We ran r2SCAN on MoPt₃ in #221 and found that its total magnetic moment per formula unit is 2.09 μB.

We ran r2SCAN on MgMn₃Te₄ in #115 and found that its net magnetic moment is 0.00 μB per formula unit.

When Li₂CdSiTe₄ in #82 is calculated with r2SCAN, the total magnetization per formula unit is 0.00 Bohr magnetons.

We ran r2SCANh on BaCaLaBiO6 in P42/nnm and found that its magnetic moment is 0.00 μB/formula unit.

We ran PBEsol on Fe₄Co₃Pd in #229 (remark: another spin order may be lower) and found that its total magnetic moment is 16.69 μB/formula unit.

We ran r2SCAN on CuAl2-type Ta₂Ni and found that its magnetic moment is 0.00 μB per formula unit.

When VSn2S6 in P-3m1 is calculated with PBEsol (remark: another spin order may be lower), the magnetic moment is 1.04 μB/formula unit.

When RbTeO₃ in #15 is calculated with r2SCAN, the total magnetic moment per formula unit is 0.00 μB.

When MnIrGe in #194 is calculated with r2SCAN, the total magnetization per formula unit is 0.00 Bohr magnetons.

When Rb₅BiO₅ in #1 is calculated with r2SCAN, the net magnetic moment is 0.00 μB/formula unit.

When NaNbMoB₆ in #160 is calculated with r2SCAN, the total magnetic moment is 0.00 μB per formula unit.

When B₆Se in #166 is calculated with r2SCAN+rVV10, the net magnetic moment is 0.00 μB per formula unit.

When Al2GeTe in I-42d is calculated with r2SCANh, the magnetic moment is 0.00 μB/formula unit.

We ran LDA on CaFeNiAs2 in I-4m2 (remark: not the ground state) and found that its magnetic moment is 1.59 μB per formula unit.

We ran r2SCAN+rVV10 on cubic CrN (remark: not the ground state) and found that its total spin moment is 2.93 μB/formula unit.

We ran r2SCAN on Gd₂Re₂Ge₂C in #12 and found that its net magnetic moment is 0.00 μB per formula unit.

We ran r2SCAN on Li₂TlBO₃ in #2 and found that its magnetic moment is 0.00 μB/formula unit.

When Y₂Cu₂Cd in #65 is calculated with r2SCAN, the total magnetization per formula unit is 0.00 Bohr magnetons.

When CsLiRe2O8 in P-3m1 is calculated with r2SCAN, the net magnetic moment is 0.00 μB per formula unit.

When AgZnGa in P3m1 is calculated with r2SCAN, the magnetic moment is 0.00 μB/formula unit.

We ran PBEsol on BaLaMnRuO₆ in #82 (remark: doubtful: a missing or small moment may come from starting with too little spin, or none; another spin order may be lower) and found that its net magnetic moment is 3.17 μB/formula unit.

We ran HSE06 on Ge3P4 in P-43m and found that its total magnetic moment is 0.00 μB per formula unit.

When BaPtAl₂ in #166 is calculated with r2SCAN, the magnetic moment per formula unit is 0.65 μB.

When Ni₃PdAg in #15 is calculated with r2SCAN+rVV10 (remark: another spin order may be lower), the magnetic moment is 2.50 μB/formula unit.

We ran vdW-DF3-opt2 on CsCl-type YIr and found that its net magnetic moment is 0.00 μB per formula unit.

We ran r2SCANh on Th₃Ir₂Ga₂ in #71 and found that its total spin moment per formula unit is 0.00 μB.

When HfFe2P2 in I4/mmm is calculated with r2SCAN, the magnetic moment is 0.00 μB/formula unit.

We ran r2SCAN on Rb₃RhO₄ in #139 (remark: the magnetic order is undecided) and found that its total spin moment per formula unit is 0.00 μB.

When Mn₂Ni₄SiGe in #123 is calculated with r2SCAN (remark: another spin order may be lower), the total magnetic moment per formula unit is 9.42 μB.

We ran r2SCAN+rVV10 on Rb3Ce2PuTe6 in C2/m and found that its magnetic moment is 3.0 μB/formula unit.

We ran PBEsol on ZrTa₂N₂ in #166 and found that its net magnetic moment is 0.00 μB/formula unit.

When ilmenite-type MgSnO₃ is calculated with HSE06, the total magnetic moment per formula unit is 0.00 μB.